With HSE06+SOC, we obtain for p-type conduction in tetragonal AgMg2InS4 (I-42m) a peak τ-scaled power factor σS²/τ at room temperature of 25 ×10¹⁰ W/(m K² s), a peak τ-scaled power factor σS²/τ at 600 K of 50 ×10¹⁰ W/(m K² s) and a peak τ-scaled power factor σS²/τ at 900 K of 56 ×10¹⁰ W/(m K² s). With HSE06+SOC, we obtain for p-type conduction in triclinic TiSn4O10 (P-1) a peak τ-scaled power factor σS²/τ at room temperature of 4.2 ×10¹⁰ W/(m K² s), a peak τ-scaled power factor σS²/τ at 600 K of 10 ×10¹⁰ W/(m K² s) and a peak τ-scaled power factor σS²/τ at 900 K of 16 ×10¹⁰ W/(m K² s). Calculations on conduction electrons in monoclinic Ag2Al2Se3S (C2) with r²SCAN+SOC yield a peak τ-scaled power factor σS²/τ at room temperature of 1.7 ×10¹⁰ W/(m K² s), a peak τ-scaled power factor σS²/τ at 600 K of 4.8 ×10¹⁰ W/(m K² s) and a peak τ-scaled power factor σS²/τ at 900 K of 8.6 ×10¹⁰ W/(m K² s). With r²SCAN+SOC, we obtain for conduction electrons in monoclinic Ga3AsS3 (Cm) a peak τ-scaled power factor σS²/τ at room temperature of 4.0 ×10¹⁰ W/(m K² s), a peak τ-scaled power factor σS²/τ at 600 K of 15 ×10¹⁰ W/(m K² s) and a peak τ-scaled power factor σS²/τ at 900 K of 35 ×10¹⁰ W/(m K² s). Calculations on p-type conduction in tetragonal LaRhC2 (P41) with r²SCAN+SOC (remark: The undoped crystal's own electrons and holes change the coefficient by 10 μV/K or more up to 10²⁰ per cm³ at 300 K, up to 10²⁰ at 600 K and up to 10²¹ at 900 K, and the second set's often at heavier doping and lower temperature too. Those values hang on the gap, and on giving electrons and holes the same relaxation time. r2SCAN can close a real gap. HSE06 gives these bands a gap of 0.19 eV) yield a maximum S²σ/τ at 600 K for abs(S) ≥ 100 μV/K of 19 ×10¹⁰ W/(m K² s). With HSE06+SOC, we obtain for conduction electrons in orthorhombic K2Ni3S4 (Fddd) a peak τ-scaled power factor σS²/τ at room temperature of 23 ×10¹⁰ W/(m K² s), a peak τ-scaled power factor σS²/τ at 600 K of 40 ×10¹⁰ W/(m K² s) and a peak τ-scaled power factor σS²/τ at 900 K of 45 ×10¹⁰ W/(m K² s). Calculations on p-type conduction in monoclinic NH4VO2(SO4)·3H2O (P21) with HSE06+SOC (remark: The holes are so heavy that they may hop rather than move in bands, which the calculation assumes) yield a peak τ-scaled power factor σS²/τ at room temperature of 2.0 ×10¹⁰ W/(m K² s), a peak τ-scaled power factor σS²/τ at 600 K of 1.6 ×10¹⁰ W/(m K² s) and a peak τ-scaled power factor σS²/τ at 900 K of 1.8 ×10¹⁰ W/(m K² s). Calculations on holes in PtP2O6 (Pmna) with HSE06+SOC (remark: The holes are so heavy that they may hop rather than move in bands, which the calculation assumes) yield a peak τ-scaled power factor σS²/τ at room temperature of 14 ×10¹⁰ W/(m K² s), a peak τ-scaled power factor σS²/τ at 600 K of 17 ×10¹⁰ W/(m K² s) and a peak τ-scaled power factor σS²/τ at 900 K of 17 ×10¹⁰ W/(m K² s). With HSE06+SOC, we obtain for p-type conduction in trigonal BiAlTeO6 (P312) a maximum S²σ/τ at room temperature for abs(S) ≥ 100 μV/K of 6.5 ×10¹⁰ W/(m K² s) and a maximum S²σ/τ at 600 K for abs(S) ≥ 100 μV/K of 30 ×10¹⁰ W/(m K² s). With HSE06+SOC, we obtain for conduction electrons in triclinic Ca2Mg(PO4)2·2H2O (P-1) a peak τ-scaled power factor σS²/τ at room temperature of 2.9 ×10¹⁰ W/(m K² s), a peak τ-scaled power factor σS²/τ at 600 K of 8.0 ×10¹⁰ W/(m K² s) and a peak τ-scaled power factor σS²/τ at 900 K of 14 ×10¹⁰ W/(m K² s). Calculations on p-type conduction in monoclinic Cs2SiS3 (C2/m) with HSE06+SOC (remark: The holes are so heavy that they may hop rather than move in bands, which the calculation assumes) yield a peak τ-scaled power factor σS²/τ at room temperature of 6.8 ×10¹⁰ W/(m K² s), a peak τ-scaled power factor σS²/τ at 600 K of 7.6 ×10¹⁰ W/(m K² s) and a peak τ-scaled power factor σS²/τ at 900 K of 8.1 ×10¹⁰ W/(m K² s). Calculations on conduction electrons in rhombohedral Sb2SeS2 (R-3m) with HSE06+SOC yield a peak τ-scaled power factor σS²/τ at room temperature of 6.7 ×10¹⁰ W/(m K² s), a peak τ-scaled power factor σS²/τ at 600 K of 27 ×10¹⁰ W/(m K² s) and a peak τ-scaled power factor σS²/τ at 900 K of 53 ×10¹⁰ W/(m K² s). With HSE06+SOC, we obtain for p-type conduction in triclinic Sr2La2MgTi3O12 (P1) a peak τ-scaled power factor σS²/τ at room temperature of 8.7 ×10¹⁰ W/(m K² s), a peak τ-scaled power factor σS²/τ at 600 K of 24 ×10¹⁰ W/(m K² s) and a peak τ-scaled power factor σS²/τ at 900 K of 31 ×10¹⁰ W/(m K² s). Calculations on p-type conduction in orthorhombic ScRhSi2 (Pnma) with r²SCAN+SOC (remark: The undoped crystal's own electrons and holes change the coefficient by 10 μV/K or more up to 10²¹ per cm³ at 300 K, up to 10²¹ at 600 K and up to 10²¹ at 900 K, and the second set's often at heavier doping and lower temperature too. Those values hang on the overlap, and on giving electrons and holes the same relaxation time. HSE06 gives these bands no gap) yield a peak τ-scaled power factor σS²/τ at room temperature of 0.043 ×10¹⁰ W/(m K² s), a peak τ-scaled power factor σS²/τ at 600 K of 0.49 ×10¹⁰ W/(m K² s) and a peak τ-scaled power factor σS²/τ at 900 K of 1.2 ×10¹⁰ W/(m K² s).